When rhombohedral TiIn3Mn3SbO12 (R3, rhombohedral) is calculated with r2SCAN+U, the calculated band gap in the presence of spin-orbit coupling is 1.41 eV. We ran HSE06 on a disordered solid solution of Mg0.75Cd0.25SiAs2 (I-42d, tetragonal) and found that its calculated band gap in the presence of spin-orbit coupling is 1.75 eV. We ran r²SCAN on hexagonal CuNi6Ta (P-6m2, hexagonal) and found that its calculated band gap in the presence of spin-orbit coupling is 0.00 eV. When monoclinic SnLi5As3 (C2/c, monoclinic) is calculated with HSE06, the calculated band gap in the presence of spin-orbit coupling is 0.00 eV.